DFT results

At the r2SCAN shifted to the HSE06 gap level, CsCu2H3 (Cmcm, orthorhombic) shows a calculated onset above band gap of 0.01 eV, an onset of direct absorption at 10 per μm of 3.02 eV, a direct absorption at 589 nm of 0.00 per μm and an efficiency of an ideal solar cell 0.5 μm thick by direct absorption of 9.5 %. According to DFT-r2SCAN, CrNi2Pt8 (C2/m, monoclinic) has a magnetic moment of 0.02 μB per atom. At the DFT-r2SCAN level, RaGa2 (P6/mmm) shows a states at the Fermi level of 0.61 per eV per atom. According to DFT-r2SCAN, Sc4MgZn3 (R-3m, rhombohedral) has a permittivity at 633 nm (ε1) of 1.3 and a permittivity at 633 nm (ε2) of 18.